DFT results

Compound, Symmetry, Case, Theory, Result
LaRhIrO6, P-31c, -, r2SCAN+SOC, mL(Rh) with spins along the c direction 0.082 Bohr magnetons; orbital moment μL of Rh with magnetisation parallel to [1 −1 0] 0.072 Bohr magnetons
BaCoO3, C2, -, r2SCAN+U shifted to the HSE06 gap, index of refraction along b at a wavelength of 589 nm 3.00; refractive index for 589 nm light polarised at an angle of 6° to the a-axis 3.01; n(589 nm) nearly ⊥ ab 3.14
Ca2W3O8, Cm, -, HSE06, electronic dielectric constant 5.20; RI 2.28; birefringence δ 0.611; reflectance in the transparent region below the gap 0.152; clamped-ion polarisability 22.8 Å³ per formula unit
Ti8CoAg3, P4/mmm, -, r2SCAN, mean atoms-in-molecules (AIM) charge on Ti 0.64 e; mean atoms-in-molecules (AIM) charge on Co -1.48 e; mean atoms-in-molecules (AIM) charge on Ag -1.00 e
Ti4MoC4, I4/m, "(001)-oriented surface, terminated by Ti4MoC4 over Ti4MoC4", r2SCAN, surface energy 1.8 J/m2
Ca3Ta2O8, Cmce, for T = 300 K, r2SCAN, cutoff frequency for 50% of the phonon heat transport in 100 nm grains 59 cm⁻¹; cutoff frequency for 90% of the phonon heat transport in 100 nm grains 215 cm⁻¹
Ra2MnTaO6, I4/mmm, -, HSE06, size of the largest magnetic moment inside any manganese atomic sphere 3.35 Bohr magnetons
Li3TlCl6, R3, -, r2SCAN, r2SCAN-calculated gap in the absence of spin-orbit effects 2.73 eV